DFT results

formula  symmetry  system  method  remark  E_form [eV per atom]
Sr2ZrPbO6  I4/m  -  PBEsol  -  -2.57
NiUS3  Pnma  -  r2SCAN  -  -1.26
Ga2BNAs2  P3m1  -  HSE06  doubtful: it includes the strain energy of another functional's geometry  -0.09
C3H10BF4N  P21/m  -  r2SCAN+rVV10  -  -1.03
TiNb2B6  R-3m  -  HSE06  -  -0.94
NaMgLa2  Pmm2  -  HSE06  -  0.09
MgZr2Ir5B2  P4/mbm  -  r2SCAN  -  -0.81
Gd2YMn4Sn4  Immm  -  PET-OMat-S (machine-learned potential)  not the ground state  -0.30
Zr2Te5  P21/m  -  r2SCAN+rVV10  -  -0.92
C5H7N9  Pc  -  r2SCAN+rVV10  -  0.06
V2B  I4/mcm  -  HSE06  -  -0.68
MgV2O4  R3m  -  HSE06  not the ground state; doubtful: it includes the strain energy of another functional's geometry  -2.81
PtNi3S6  R-3  R-3 order with 12% unlike pairs  r2SCAN+rVV10  -  -0.44
Sc3AuO  P4/mbm  -  r2SCAN  -  -1.75
CeHfAsO6  P312  -  r2SCAN  -  -2.82
ScMnCo4  F-43m  -  r2SCAN  -  -0.27